Formula, Space group, Method, Result
LiBiF6 (lithium bismuth fluoride), "P312, No. 149", vdW-DF3-opt1, unit cell volume (8 atoms) 102.0 Å³
intermetallic ZrTa2Ru6In3, "Cmmm, No. 65", r2SCAN, unit cell volume (24 atoms) 391.2 Å³
GeN2Zn, "R3m, No. 160", PBE, "unit cell volume (hexagonal axes, 12 atoms) 143.8 Å³"
Y3Sb2S, P-3m1, r²SCAN+D3(BJ), unit cell volume (Z = 1) 158.4 Å³